First-principles data

| crystal | case | theory | remark | result |
|---|---|---|---|---|
| amorphous HfAl2O5 | interstitial H | HSE06 | this method failed its lab check; a learned potential made the glass; the carrier often lies away from the defect | standard deviation over sites of the +1/0 transition level above the valence band edge 0.40 eV; standard deviation over sites of the 0/-1 transition level above the valence band edge 0.64 eV |
| non-crystalline Si<sub>42.86</sub>N<sub>57.14</sub> | antimony substituting for silicon | HSE06 | this method failed its lab check in oxides; a learned potential made the glass | standard deviation over sites of the +1/0 transition level above the valence band edge 0.84 eV; standard deviation over sites of the 0/-1 transition level above the valence band edge 0.28 eV; standard deviation over sites of the +1/-1 transition level above the valence band edge 0.54 eV |